Computed values

r²SCAN+rVV10 predicts that Hg2SeS (space group P-4m2) has an elongation ratio of the Wulff shape of 1, a flatness of the equilibrium crystal shape of 1.02, a dominant facet family's share of the equilibrium crystal shape (ECS) area of 43 %, a Wulff-averaged surface energy of 0.29 J m-2, an E_form (5 nm NP) of -0.145 eV per atom and a Wadell sphericity of the Wulff polyhedron of 0.92.
r2SCAN gives B2 MnNi (space group Pm-3m) an elongation ratio of the Wulff shape of 1, a flatness of the equilibrium crystal shape of 1, a Wulff-averaged surface energy of 2.114 J m-2, an E_form (5 nm NP) of -0.087 eV per atom and a Wadell sphericity of the Wulff polyhedron of 0.96.
r²SCAN+rVV10 predicts that Hf₂Ga (space group No. 140) has an elongation ratio of the Wulff shape of 1, a flatness of the equilibrium crystal shape of 1.05, a Wulff-averaged surface energy of 2.23 J m-2, an E_form (5 nm NP) of -0.146 eV per atom, a Wadell sphericity of the Wulff polyhedron of 0.97 and an area fraction of {001} facets in the Wulff shape of 2.1 %.
r²SCAN+rVV10 gives KSrTa₂O₆ (space group No. 123) an elongation ratio of the Wulff shape of 1.08, a flatness of the equilibrium crystal shape of 1, a dominant facet family's share of the equilibrium crystal shape (ECS) area of 45 %, a Wulff-averaged surface energy of 1.516 J m-2, an E_form (5 nm NP) of -2.976 eV per atom and a Wadell sphericity of the Wulff polyhedron of 0.92.